RbPu(SO4)2 [P2/c, no. 13] was studied in r²SCAN, where its total spin moment per formula unit equals 0.00 μB.
Within r²SCAN+U+rVV10, NH4CuPO4·H2O [P21/c] is found to have a total spin moment per formula unit of 0.50 μB.
Bi2TaO5F [Pca2_1, no. 29] was studied in r²SCAN, where its total spin moment per formula unit equals 0.00 μB.
intermetallic V4MoPt5 [P4/mmm, no. 123] was studied in r²SCAN, where its total spin moment per formula unit equals 0.00 μB.
KHg2Tl2 [I4/mmm] was studied in r²SCAN, where its total spin moment per formula unit equals 0.00 μB.
Within r²SCAN, intermetallic Nb5Sn [Cmmm, no. 65] is found to have a total spin moment per formula unit of 0.00 μB.
BaEuF4 [R-3m] was studied in r²SCAN (remark: the magnetic order is undecided), where its total spin moment per formula unit equals 7.00 μB.
SrCaAl4O8 [Imm2] was studied in r²SCAN, where its total spin moment per formula unit equals 0.00 μB.
Within PBEsol+SOC, Ta2VO6 (tantalum vanadium oxide) [C2/m, no. 12] (remark: other calculations of this phase find no net moment) is found to have a total spin moment per formula unit of 3.00 μB.
Ba2RuZnO6 (barium ruthenium zinc oxide) [Fm-3m, no. 225] was studied in PBEsol+SOC (remark: not the ground state), where its total spin moment per formula unit equals 1.96 μB.
Within r²SCAN+rVV10, BiRhCl6 (bismuth rhodium chloride) [R-3, no. 148] is found to have a total spin moment per formula unit of 0.00 μB.
Within r²SCAN+U, Sr2CoMoO6 [P-1] is found to have a total spin moment per formula unit of 0.00 μB.
TiSn2O6 (titanium tin oxide) [P-42_1m, no. 113] was studied in HSE, where its total spin moment per formula unit equals 0.00 μB.
Within RPBE, L12 Fe3Ni is found to have a total spin moment per formula unit of 8.41 μB.
K3Ag3BiSb (potassium silver bismuth antimonide) [R3m, no. 160] was studied in r²SCAN, where its total spin moment per formula unit equals 0.00 μB.
Eu2Y2Se5 (europium yttrium selenide) [C2/m, no. 12] was studied in r²SCAN (remark: the magnetic order is undecided), where its total spin moment per formula unit equals 14.00 μB.